First-principles data

According to r2SCAN+rVV10, tetragonal Ag₂GaAlSe₄ (silver gallium aluminum selenide) [I4̄] has an electron DOS effective mass of 0.14 m0, a 300 K effective density of conduction-band states NC of 1.3e+18 per cm³, a gap to the next-higher conduction band of 1.39 eV, a valence-band hole effective mass of 0.79 m0, a hole density-of-states effective mass of 0.93 m0 and a valence-band effective DOS at 300 K of 2.2e+19 per cm³.
According to r2SCAN, Rb2CuCdF6 [P4/mmm] has an electron DOS effective mass of 21 m0, a 300 K effective density of conduction-band states NC of 2.3e+21 per cm³, an energy difference from the first conduction band to the next with the same spin of 1.85 eV, a valence-band hole effective mass of 2.3 m0, a hole density-of-states effective mass of 3.0 m0 and a valence-band effective DOS at 300 K of 1.3e+20 per cm³.
According to r2SCAN+rVV10, monoclinic Bi₃ScS₆ (bismuth scandium sulfide) [P2₁/m] has an electron DOS effective mass of 0.53 m0, a 300 K effective density of conduction-band states NC of 9.6e+18 per cm³, a gap to the next-higher conduction band of 0.46 eV, a valence-band hole effective mass of 1.2 m0, a hole density-of-states effective mass of 1.2 m0 and a valence-band effective DOS at 300 K of 3.3e+19 per cm³.
According to r2SCAN+rVV10, triclinic C₆H₁₀Cl₂N₂ [P1̄] has an electron DOS effective mass of 5.3 m0, a 300 K effective density of conduction-band states NC of 3.1e+20 per cm³, a gap to the next-higher conduction band of 0.22 eV, a valence-band hole effective mass of 15 m0, a hole density-of-states effective mass of 15 m0 and a valence-band effective DOS at 300 K of 1.4e+21 per cm³.
At the r2SCAN level, BiOF [P21/c] shows an electron DOS effective mass of 1.1 m0, a 300 K effective density of conduction-band states NC of 3.1e+19 per cm³, a gap to the next-higher conduction band of 0.26 eV, a valence-band hole effective mass of 2.4 m0, a hole density-of-states effective mass of 6.1 m0 and a valence-band effective DOS at 300 K of 3.8e+20 per cm³.
According to r2SCAN+rVV10, trigonal LiCaPuCl₆ (lithium calcium plutonium chloride) [P3̄1c] has an electron DOS effective mass of 18 m0, a 300 K effective density of conduction-band states NC of 2e+21 per cm³, an energy difference from the first conduction band to the next with the same spin of 0.00 eV, an energy separation to the opposite-spin conduction band minimum of 1.62 eV, a hole density-of-states effective mass of 27 m0 and a valence-band effective DOS at 300 K of 3.4e+21 per cm³.
According to r2SCAN, orthorhombic Ga₂FeBa₄S₆F₄ [Pnma] has an electron DOS effective mass of 6.8 m0, a 300 K effective density of conduction-band states NC of 4.4e+20 per cm³, an energy difference from the first conduction band to the next with the same spin of 0.00 eV, an energy separation to the opposite-spin conduction band minimum of 1.50 eV, a valence-band hole effective mass of 38 m0 and a hole density-of-states effective mass of 13 m0.
At the r2SCAN level, monoclinic KN₃O₄ [P2₁/c] shows an electron DOS effective mass of 18 m0, a 300 K effective density of conduction-band states NC of 1.9e+21 per cm³, a gap to the next-higher conduction band of 0.00 eV, a valence-band hole effective mass of 20 m0, a hole density-of-states effective mass of 19 m0 and a valence-band effective DOS at 300 K of 2e+21 per cm³.